Calculated properties

monoclinic AgC₅O₃NH₄S (C2), CB electrons | HSE06 + SOC | max. power factor/τ (T = 300 K): 12 ×10¹⁰ W/(m K² s) | max. power factor/τ (T = 600 K): 19 ×10¹⁰ W/(m K² s) | max. power factor/τ (T = 900 K): 21 ×10¹⁰ W/(m K² s)
monoclinic InBr₃ (indium(III) bromide) (C2/m), CB electrons | r2SCAN + SOC | max. power factor/τ (T = 300 K): 10 ×10¹⁰ W/(m K² s) | max. power factor/τ (T = 600 K): 24 ×10¹⁰ W/(m K² s) | max. power factor/τ (T = 900 K): 32 ×10¹⁰ W/(m K² s)
rhombohedral Ba₂CaB₆O₁₂ (R-3c), p-type conduction | r2SCAN + SOC | max. power factor/τ (T = 300 K): 15 ×10¹⁰ W/(m K² s) | max. power factor/τ (T = 600 K): 17 ×10¹⁰ W/(m K² s) | max. power factor/τ (T = 900 K): 17 ×10¹⁰ W/(m K² s)
orthorhombic Ag₂CdSiSe₂S₂ (Fmm2), p-type conduction | HSE06 + SOC | max. power factor/τ (T = 300 K): 9.4 ×10¹⁰ W/(m K² s) | max. power factor/τ (T = 600 K): 25 ×10¹⁰ W/(m K² s) | max. power factor/τ (T = 900 K): 37 ×10¹⁰ W/(m K² s)
monoclinic YAgW₂O₈ (C2/m), CB electrons | r2SCAN + SOC | max. power factor/τ (T = 300 K): 11 ×10¹⁰ W/(m K² s) | max. power factor/τ (T = 600 K): 11 ×10¹⁰ W/(m K² s) | max. power factor/τ (T = 900 K): 11 ×10¹⁰ W/(m K² s)
trigonal CaZn₂P₂ (P-3m1), CB electrons | r2SCAN + SOC (remark: The undoped crystal's own electrons and holes change the coefficient by 10 μV/K or more up to 10¹⁸ per cm³ at 900 K, and the second set's often at heavier doping and lower temperature too. Those values hang on the gap, and on giving electrons and holes the same relaxation time. r2SCAN usually makes a gap too narrow. HSE06 gives these bands a gap of 1.51 eV) | max. power factor/τ (T = 300 K): 17 ×10¹⁰ W/(m K² s) | max. power factor/τ (T = 600 K): 50 ×10¹⁰ W/(m K² s) | max. power factor/τ (T = 900 K): 90 ×10¹⁰ W/(m K² s)
tetragonal AgCuZnSnTe₄ (I-4), CB electrons | HSE06 + SOC | max. power factor/τ (T = 300 K): 4.4 ×10¹⁰ W/(m K² s) | max. power factor/τ (T = 600 K): 13 ×10¹⁰ W/(m K² s) | max. power factor/τ (T = 900 K): 22 ×10¹⁰ W/(m K² s)
trigonal ordered K₁.₅Na₀.₅PO₃F (P-3m1), p-type conduction | HSE06 + SOC | max. power factor/τ (T = 300 K): 9.0 ×10¹⁰ W/(m K² s) | max. power factor/τ (T = 600 K): 18 ×10¹⁰ W/(m K² s) | max. power factor/τ (T = 900 K): 20 ×10¹⁰ W/(m K² s)
triclinic Mg₃[BPO₄(OH)₃]₂·6H₂O (P-1), p-type conduction | r2SCAN + SOC (remark: The holes are so heavy that they may hop rather than move in bands, which the calculation assumes) | max. power factor/τ (T = 300 K): 3.8 ×10¹⁰ W/(m K² s) | max. power factor/τ (T = 600 K): 3.7 ×10¹⁰ W/(m K² s) | max. power factor/τ (T = 900 K): 3.8 ×10¹⁰ W/(m K² s)
tetragonal CuAlBr₄ (copper(I) tetrabromoaluminate) (P-42c), CB electrons | r2SCAN + SOC | max. power factor/τ (T = 300 K): 2.3 ×10¹⁰ W/(m K² s) | max. power factor/τ (T = 600 K): 6.4 ×10¹⁰ W/(m K² s) | max. power factor/τ (T = 900 K): 11 ×10¹⁰ W/(m K² s)
alpha-GeTe (R3m), electrons | r2SCAN + SOC (remark: The undoped crystal's own electrons and holes change the coefficient by 10 μV/K or more up to 10¹⁸ per cm³ at 600 K and up to 10¹⁹ at 900 K, and the second set's often at heavier doping and lower temperature too. Those values hang on the gap, and on giving electrons and holes the same relaxation time. r2SCAN usually makes a gap too narrow. HSE06 gives these bands a gap of 0.61 eV) | max. power factor/τ (T = 300 K): 55 ×10¹⁰ W/(m K² s) | max. power factor/τ (T = 600 K): 190 ×10¹⁰ W/(m K² s) | max. power factor/τ (T = 900 K): 370 ×10¹⁰ W/(m K² s)
monoclinic ordered Hf₀.₅Ti₀.₅O₂ (P2/c), CB electrons | r2SCAN + SOC | max. power factor/τ (T = 300 K): 16 ×10¹⁰ W/(m K² s) | max. power factor/τ (T = 600 K): 26 ×10¹⁰ W/(m K² s) | max. power factor/τ (T = 900 K): 28 ×10¹⁰ W/(m K² s)
monoclinic Ba₃SrCa₂Te₆ (C2/m), p-type conduction | HSE06 + SOC | max. power factor/τ (T = 300 K): 5.3 ×10¹⁰ W/(m K² s) | max. power factor/τ (T = 600 K): 15 ×10¹⁰ W/(m K² s) | max. power factor/τ (T = 900 K): 25 ×10¹⁰ W/(m K² s)
Ge5Te4Se (C2/m), holes | r2SCAN + SOC (remark: The undoped crystal's own electrons and holes change the coefficient by 10 μV/K or more up to 10¹⁸ per cm³ at 300 K, up to 10¹⁹ at 600 K and up to 10²⁰ at 900 K, and the second set's often at heavier doping and lower temperature too. Those values hang on the gap, and on giving electrons and holes the same relaxation time. r2SCAN usually makes a gap too narrow. HSE06 gives these bands a gap of 0.28 eV) | max. power factor/τ (T = 300 K): 27 ×10¹⁰ W/(m K² s) | max. power factor/τ (T = 600 K): 77 ×10¹⁰ W/(m K² s) | max. power factor/τ (T = 900 K): 130 ×10¹⁰ W/(m K² s)
tetragonal YCuOSe (P4/nmm), p-type conduction | r2SCAN + SOC | max. power factor/τ (T = 300 K): 12 ×10¹⁰ W/(m K² s) | max. power factor/τ (T = 600 K): 28 ×10¹⁰ W/(m K² s) | max. power factor/τ (T = 900 K): 41 ×10¹⁰ W/(m K² s)
K2Pb2O3 (I213), electrons | r2SCAN + SOC | max. power factor/τ (T = 300 K): 3.1 ×10¹⁰ W/(m K² s) | max. power factor/τ (T = 600 K): 11 ×10¹⁰ W/(m K² s) | max. power factor/τ (T = 900 K): 21 ×10¹⁰ W/(m K² s)
γ-Si3N4 (Fd-3m), holes | HSE06 + SOC | max. power factor/τ (T = 300 K): 64 ×10¹⁰ W/(m K² s) | max. power factor/τ (T = 600 K): 120 ×10¹⁰ W/(m K² s) | max. power factor/τ (T = 900 K): 160 ×10¹⁰ W/(m K² s)
defect chalcopyrite zinc indium selenide, p-type conduction | r2SCAN + SOC | maximum power factor divided by relaxation time at room temperature with a Seebeck coefficient magnitude of at least 100 μV/K: 8.3 ×10¹⁰ W/(m K² s)
monoclinic ZrTi₂Ni₂Pd₂As₄ (Pm), p-type conduction | r2SCAN + SOC (remark: The undoped crystal's own electrons and holes change the coefficient by 10 μV/K or more up to 10²⁰ per cm³ at 300 K, up to 10²¹ at 600 K and up to 10²¹ at 900 K, and the second set's often at heavier doping and lower temperature too. Those values, of which some even have their sign reversed, hang on the overlap, and on giving electrons and holes the same relaxation time. r2SCAN can close a real gap) | max. power factor/τ (T = 300 K): 3.0 ×10¹⁰ W/(m K² s) | max. power factor/τ (T = 600 K): 4.3 ×10¹⁰ W/(m K² s) | max. power factor/τ (T = 900 K): 3.3 ×10¹⁰ W/(m K² s)
monoclinic Al₂O₃ (alumina) (C2/m), p-type conduction | HSE06 + SOC | max. power factor/τ (T = 300 K): 16 ×10¹⁰ W/(m K² s) | max. power factor/τ (T = 600 K): 22 ×10¹⁰ W/(m K² s) | max. power factor/τ (T = 900 K): 23 ×10¹⁰ W/(m K² s)
pyrochlore yttrium pyrogermanate (Fd-3m), p-type conduction | r2SCAN + SOC | max. power factor/τ (T = 300 K): 35 ×10¹⁰ W/(m K² s) | max. power factor/τ (T = 600 K): 49 ×10¹⁰ W/(m K² s) | max. power factor/τ (T = 900 K): 50 ×10¹⁰ W/(m K² s)
tetragonal ordered Cd₀.₅Zn₀.₅SnAs₂ (I-4), CB electrons | r2SCAN + SOC (remark: The undoped crystal's own electrons and holes change the coefficient by 10 μV/K or more up to 10¹⁸ per cm³ at 600 K and up to 10¹⁸ at 900 K, and the second set's often at heavier doping and lower temperature too. Those values hang on the gap, and on giving electrons and holes the same relaxation time. r2SCAN usually makes a gap too narrow. HSE06 gives these bands a gap of 0.45 eV) | max. power factor/τ (T = 300 K): 0.43 ×10¹⁰ W/(m K² s) | max. power factor/τ (T = 600 K): 1.8 ×10¹⁰ W/(m K² s) | max. power factor/τ (T = 900 K): 5.4 ×10¹⁰ W/(m K² s)
monoclinic SrPO₃F (strontium monofluorophosphate) (P2₁/c), p-type conduction | r2SCAN + SOC (remark: The holes are so heavy that they may hop rather than move in bands, which the calculation assumes) | max. power factor/τ (T = 300 K): 9.3 ×10¹⁰ W/(m K² s) | max. power factor/τ (T = 600 K): 11 ×10¹⁰ W/(m K² s) | max. power factor/τ (T = 900 K): 11 ×10¹⁰ W/(m K² s)
rhombohedral TeSe₂ (R-3m), p-type conduction | r2SCAN + SOC (remark: The undoped crystal's own electrons and holes change the coefficient by 10 μV/K or more up to 10¹⁹ per cm³ at 300 K, up to 10²⁰ at 600 K and up to 10²⁰ at 900 K, and the second set's often at heavier doping and lower temperature too. Those values, of which some even have their sign reversed, hang on the gap, and on giving electrons and holes the same relaxation time. r2SCAN usually makes a gap too narrow. HSE06 gives these bands a gap of 0.32 eV) | max. power factor/τ (T = 300 K): 17 ×10¹⁰ W/(m K² s) | max. power factor/τ (T = 600 K): 35 ×10¹⁰ W/(m K² s) | max. power factor/τ (T = 900 K): 58 ×10¹⁰ W/(m K² s)
ilmenite-type LiNbO3 (R-3), electrons | r2SCAN + SOC | max. power factor/τ (T = 300 K): 30 ×10¹⁰ W/(m K² s) | max. power factor/τ (T = 600 K): 36 ×10¹⁰ W/(m K² s) | max. power factor/τ (T = 900 K): 38 ×10¹⁰ W/(m K² s)
Cd3TeO6 (R-3), holes | r2SCAN + SOC (remark: The undoped crystal's own electrons and holes change the coefficient by 10 μV/K or more up to 10¹⁸ per cm³ at 900 K, and the second set's often at heavier doping and lower temperature too. Those values hang on the gap, and on giving electrons and holes the same relaxation time. r2SCAN usually makes a gap too narrow. HSE06 gives these bands a gap of 2.44 eV) | max. power factor/τ (T = 300 K): 24 ×10¹⁰ W/(m K² s) | max. power factor/τ (T = 600 K): 31 ×10¹⁰ W/(m K² s) | max. power factor/τ (T = 900 K): 33 ×10¹⁰ W/(m K² s)
trigonal BiAlTeO₆ (P312), CB electrons | HSE06 + SOC | max. power factor/τ (T = 300 K): 4.9 ×10¹⁰ W/(m K² s) | max. power factor/τ (T = 600 K): 16 ×10¹⁰ W/(m K² s) | max. power factor/τ (T = 900 K): 28 ×10¹⁰ W/(m K² s)
orthorhombic NH₄Al(CO₃)(OH)₂ (ammonium aluminum carbonate hydroxide) (Pnma), CB electrons | HSE06 + SOC | max. power factor/τ (T = 300 K): 3.3 ×10¹⁰ W/(m K² s) | max. power factor/τ (T = 600 K): 10 ×10¹⁰ W/(m K² s) | max. power factor/τ (T = 900 K): 18 ×10¹⁰ W/(m K² s)
tetragonal MgGaAlSe₄ (I-4), p-type conduction | r2SCAN + SOC | max. power factor/τ (T = 300 K): 12 ×10¹⁰ W/(m K² s) | max. power factor/τ (T = 600 K): 29 ×10¹⁰ W/(m K² s) | max. power factor/τ (T = 900 K): 40 ×10¹⁰ W/(m K² s)
monoclinic silver carbonate, p-type conduction | r2SCAN + SOC (remark: The undoped crystal's own electrons and holes change the coefficient by 10 μV/K or more up to 10¹⁸ per cm³ at 600 K and up to 10¹⁹ at 900 K, and the second set's often at heavier doping and lower temperature too. Those values hang on the gap, and on giving electrons and holes the same relaxation time. r2SCAN usually makes a gap too narrow. HSE06 gives these bands a gap of 1.87 eV) | max. power factor/τ (T = 300 K): 19 ×10¹⁰ W/(m K² s) | max. power factor/τ (T = 600 K): 40 ×10¹⁰ W/(m K² s) | max. power factor/τ (T = 900 K): 58 ×10¹⁰ W/(m K² s)
orthorhombic Cu₂CdSnTe₂S₂ (Fmm2), CB electrons | HSE06 + SOC | max. power factor/τ (T = 300 K): 2.8 ×10¹⁰ W/(m K² s) | max. power factor/τ (T = 600 K): 8.7 ×10¹⁰ W/(m K² s) | max. power factor/τ (T = 900 K): 16 ×10¹⁰ W/(m K² s)
Ca3BiAs (Pmmn), electrons | HSE06 + SOC | max. power factor/τ (T = 300 K): 15 ×10¹⁰ W/(m K² s) | max. power factor/τ (T = 600 K): 36 ×10¹⁰ W/(m K² s) | max. power factor/τ (T = 900 K): 55 ×10¹⁰ W/(m K² s)